Simulation summary

nickel vanadium phosphide (Ni₂VP₃) (Pmc2₁, #26) by PBEsol+DMFT => electronic heat capacity coefficient γ 8.328 mJ/(mol K²)